Computed values

At the PBEsol level, Pb$_3$ZrTi$_2$O$_9$ (lead zirconium titanium oxide) in #6 (+2.4% uniaxial strain along [001]) shows a reciprocal of the direction-averaged inverse hole effective mass of 0.521 m₀, a ΔE vs. the undeformed cell of 2.632 meV atom⁻¹ and an applied uniaxial stress (σ > 0 for tension) of 1.740 GPa.

According to rev-vdW-DF2, CsKPdGe2 in P-6m2 (remark: doubtful) has a reciprocal of the direction-averaged inverse hole effective mass of 0.484 m₀.

At the r2SCAN level, C$_9$H$_7$As$_3$ in #2 shows a reciprocal of the direction-averaged inverse hole effective mass of 1.726 m₀.

According to r2SCAN, La3AsO6 in R-3 has a reciprocal of the direction-averaged inverse hole effective mass of 2.626 m₀ and a frequency of the highest optical mode at Γ in the computed cell of 489.1 cm-1.

At the r2SCAN level, Br5 Cd1 I1 In1 Rb1 in #1 (remark: doubtful) shows a reciprocal of the direction-averaged inverse hole effective mass of 2.082 m₀.

At the PBEsol level, Cd4 Mg2 S4 Se1 Te1 in #8 shows a reciprocal of the direction-averaged inverse hole effective mass of 0.354 m₀.

At the r2SCAN level, Al5As2Sb3 in I-4m2 shows a reciprocal of the direction-averaged inverse hole effective mass of 0.233 m₀.

According to LDA, C$_4$H$_{10}$Se in #1 (+1.5% biaxial strain in the (010) plane) has a reciprocal of the direction-averaged inverse hole effective mass of 4.035 m₀.